Simulation summary

According to r²SCAN, AuBa2CuO4 in P4/mmm, No. 123 has a constant-volume heat capacity (Cv, 50 K) of 53.6 J/(mol K), a constant-volume heat capacity (Cv, 100 K) of 105.6 J/(mol K), a constant-volume heat capacity (Cv, 200 K) of 156.0 J/(mol K), a constant-volume heat capacity (Cv, 298 K) of 176.0 J/(mol K), a constant-volume heat capacity (Cv, 600 K) of 192.8 J/(mol K) and a constant-volume heat capacity (Cv, 1000 K) of 196.8 J/(mol K).

According to r²SCAN, CuO6Y3 in P-1, No. 2 has a constant-volume heat capacity (Cv, 50 K) of 26 J/(mol K), a constant-volume heat capacity (Cv, 100 K) of 77 J/(mol K), a constant-volume heat capacity (Cv, 200 K) of 157 J/(mol K), a constant-volume heat capacity (Cv, 298 K) of 196 J/(mol K), a constant-volume heat capacity (Cv, 600 K) of 234 J/(mol K) and a constant-volume heat capacity (Cv, 1000 K) of 244 J/(mol K).